r2SCAN with HSE06's shift predicts that a-S-Si-Ge-Te (24 at.% Si, 22 at.% Ge and 6 at.% Te, balance S) (remark: a learned potential made the glass) has a n at 1550 nm of 2.507.